Simulation summary

| Compound | Symmetry | Case | Method | Remark | ΔEf [eV] |
|---|---|---|---|---|---|
| NaSr7Al4Nb4O24 | P-43m | neutral O vacancy (V_O), in the oxygen-rich limit | r2SCAN meta-GGA | - | 0.6 |
| IrAg2Zn5 | C2/m | neutral Ag-on-Ir antisite (Ag_Ir), supercell size: 32 atoms, reference: pure elements | PET-OMat-S (machine-learned potential) | - | 0.8 |
| TiMo2TaSi4 | Pmm2 | neutral Mo-on-Ti antisite (Mo_Ti), supercell size: 32 atoms, reference: pure elements | optB88-vdW | doubtful: it includes the strain energy of another functional's geometry | 1.0 |
| Ga3AlN4 | I-42m | neutral Ga vacancy (site 2 of 2), 32-atom cell, from the pure elements | PBEsol+D3(BJ) | doubtful: it includes the strain energy of another functional's geometry | 7.8 |
| SnPbS2 | Pmmm | neutral Sn-on-Pb antisite (Sn_Pb) (site 1 of 2), supercell size: 24 atoms, reference: pure elements | PET-MAD-S 1.6 (machine-learned potential) | - | 0.6 |
| SnGe5Si8 | R3m | neutral Si vacancy (V_Si) (site 8 of 8), supercell size: 42 atoms, reference: pure elements | r2SCAN meta-GGA | doubtful: a label or description may not fit the structure that was computed | 3.7 |
| WCo4NiSi9 | R3m | neutral Si vacancy (site 5 of 9), 45-atom cell, from the pure elements | AM05 | doubtful: it includes the strain energy of another functional's geometry | 2.9 |
| MgScPtCu | F-43m | neutral Pt-on-Mg antisite (Pt_Mg), supercell size: 32 atoms, reference: pure elements | r2SCAN meta-GGA | - | 0.0 |
| HfPd2In | P4/mmm | neutral Hf-on-In antisite, 32-atom cell, from the pure elements | r2SCAN+rVV10 | - | 0.2 |
| MgNi4P2 | P42/mnm | neutral Ni-on-Mg antisite, 28-atom cell, from the pure elements | r2SCAN meta-GGA | - | 1.4 |
| MgLaSn | P6_3/mmc | neutral C interstitial (C_i), supercell size: 36 atoms, reference: pure elements | r2SCAN meta-GGA | - | 1.6 |
| Zn3Al2Sn3N8 | P-4 | neutral Sn vacancy (V_Sn) (site 2 of 2), supercell size: 32 atoms, reference: pure elements | HSE06 hybrid DFT | doubtful: it includes the strain energy of another functional's geometry | 7.1 |